Simulation summary

At the DFT-PBE level, orthorhombic Zr3TaNi2 in Fmm2, orthorhombic shows a volume of the conventional unit cell of 423.1 Å³ and a number of formula units Z of 4.
At the r2SCAN0 level, Be2HfF8 in P4/nnc shows a volume of the conventional unit cell of 259.6 Å³, a number of formula units Z of 2 and a volume per atom of 11.80 Å³.
According to DFT (LDA), triclinic Li2Ga2SeSTe2 in P1, triclinic has a volume of the conventional unit cell of 194.0 Å³ and a number of atoms in the cell of 8.
At the Stillinger-Weber (force field) level, 4H-ZnS in P63mc shows a volume of the conventional unit cell of 157.9 Å³ and a number of atoms in the cell of 8.
At the N12 level, orthorhombic ScInO3 in Pnma, orthorhombic shows a volume of the conventional unit cell (20 atoms) of 235.6 Å³ and a volume per atom of 11.78 Å³.
At the DFT-r2SCAN level, tetragonal PdGa5 in I4/mcm, tetragonal shows a volume of the conventional unit cell (Z = 4) of 410.2 Å³ and a volume per atom of 17.09 Å³.
At the r2SCAN+rVV10 level, Ba4PdAu in C2/c shows a volume of the conventional unit cell of 1104 Å³ and a number of atoms in the cell of 24.
According to DFT-PBEsol, tetragonal SnHg2ZnS4 in I-42m, tetragonal has a volume of the conventional unit cell (16 atoms) of 402.0 Å³.
At the DFT-r2SCAN level, Mg2ZrSn in Fm-3m shows a volume of the conventional unit cell (Z = 4) of 351.2 Å³.
At the DFT-r2SCAN level, Li2LaBiSe2S2 in P2/m shows a volume of the conventional unit cell of 191.0 Å³ and a number of atoms in the cell of 8.
At the DFT-HSE06 level, monoclinic AuGaGeSe4 in C2, monoclinic shows a volume of the conventional unit cell of 351.7 Å³, a number of formula units Z of 2 and a volume per atom of 25.12 Å³.
According to DFT-PBE, monoclinic Ba3Cd2As4 in C2/m, monoclinic has a volume of the conventional unit cell of 550.0 Å³ and a number of atoms in the cell of 18.